Simulation summary

According to r²SCAN+rVV10 and r²SCAN, CdZnSe2 [P-4m2] has a largest thickness-shear coupling k² of 1.2 %, a thin-film piezo coefficient e31f (max.) of 0.18 C/m2 and a highest piezoelectric harvester figure of merit of 0.4 GPa. At the r²SCAN+rVV10 and r²SCAN level, AgInGeSe4 [I-4] shows a largest thickness-shear coupling k² of 1.4 %, a thin-film piezo coefficient e31f (max.) of 0.18 C/m2 and a highest piezoelectric harvester figure of merit of 0.36 GPa. According to r²SCAN+rVV10 and r²SCAN, cubic Cd$_{7}$ZnTe$_{8}$ [F$\bar{4}$3m] has a largest thickness-shear coupling k² of 0.3 %, a thin-film piezo coefficient e31f (max.) of 0.08 C/m2 and a highest piezoelectric harvester figure of merit of 0.1 GPa. At the r²SCAN+U and HSE06 level, LaCr3(BO3)4 [R32] shows a largest thickness-shear coupling k² of 9.0 %, a thin-film piezo coefficient e31f (max.) of 1.34 C/m2 and a highest piezoelectric harvester figure of merit of 19.0 GPa.